Crystal & Space group & expt. & Functional & Remark & Result \\
\hline
Y$_2$Co$_2$Se$_5$ & No. 137 & - & r2SCAN+rVV10 & - & largest local moment 2.27 Bohr magnetons; volume magnetization μ$_{0M}$ 0.00 T; energy advantage of parallel spin alignment over the best alternative arrangement -138 meV per magnetic atom \\
Fe$_3$Co & No. 123 & Fe3Co (phase not stated): saturation magnetisation = 2.504 T (298 K) & r2SCAN & - & largest local moment 2.87 Bohr magnetons; volume magnetization μ$_{0M}$ 2.48 T; magnitude of the spin polarization at the Fermi level 18 %; energy advantage of parallel spin alignment over the best alternative arrangement 220 meV per magnetic atom \\
Cu3PtO6 & Cmmm & - & r2SCAN & - & largest local moment 0.77 Bohr magnetons; volume magnetization μ$_{0M}$ 0.00 T; magnitude of the spin polarization at the Fermi level 0.00 %; energy advantage of parallel spin alignment over the best alternative arrangement -11 meV per magnetic atom \\
Pt2SnVSe6 & P21/m & - & r2SCAN+rVV10 & the magnetic order is undecided & largest local moment 1.45 Bohr magnetons; volume magnetization μ$_{0M}$ 0.06 T; magnitude of the spin polarization at the Fermi level 38 %; energy advantage of parallel spin alignment over the best alternative arrangement 0.0 meV per magnetic atom \\
CeFe3CoGe & P3m1 & - & r2SCAN+rVV10 & - & largest local moment 2.68 Bohr magnetons; volume magnetization μ$_{0M}$ 0.00 T; magnitude of the spin polarization at the Fermi level 0.00 % \\
Mn$_3$MoN$_4$ & No. 166 & - & r2SCAN & - & largest local moment 3.87 Bohr magnetons; volume magnetization μ$_{0M}$ 0.00 T; magnitude of the spin polarization at the Fermi level 0.00 %; energy advantage of parallel spin alignment over the best alternative arrangement -180 meV per magnetic atom \\
LiCrO2 & R-3m & - & r2SCAN+U & - & largest local moment 2.40 Bohr magnetons; volume magnetization μ$_{0M}$ 0.00 T; energy advantage of parallel spin alignment over the best alternative arrangement -62.8 meV per magnetic atom \\
NiPdO$_2$ & No. 98 & - & r2SCAN+U & - & largest local moment 1.61 Bohr magnetons; volume magnetization μ$_{0M}$ 0.00 T; energy advantage of parallel spin alignment over the best alternative arrangement -27 meV per magnetic atom \\
K$_6$MnTe$_4$ & No. 186 & - & r2SCAN & - & largest local moment 4.41 Bohr magnetons; volume magnetization μ$_{0M}$ 0.00 T; energy advantage of parallel spin alignment over the best alternative arrangement -1 meV per magnetic atom \\
MgMo$_2$O$_4$ & No. 10 & - & r2SCAN+U & - & largest local moment 1.71 Bohr magnetons; volume magnetization μ$_{0M}$ 0.00 T \\
Li$_5$Fe$_3$O$_8$ & No. 21 & - & r2SCAN+U & the magnetic order is undecided & largest local moment 3.86 Bohr magnetons; volume magnetization μ$_{0M}$ 0.26 T; energy advantage of parallel spin alignment over the best alternative arrangement -120 meV per magnetic atom \\
TiTaO$_4$ & No. 65 & - & r2SCAN+U & - & largest local moment 0.69 Bohr magnetons; volume magnetization μ$_{0M}$ 0.00 T \\